Computed values

When HfSiC2 (Cm) is calculated with DFT-HSE06, the calculated band gap is 1.70 eV.